DFT results

LaRuSi2 (Cmcm), (061) surface | DFT (r2SCAN) | surface energy 1.3 J/m²
In2O(PO4) (P-1), N on O's site, site 2i at 0.21 0.18 0.71, in the growth that favours it most | r²SCAN with HSE06 band edges | formation energy with Fermi level in mid gap 1.63 eV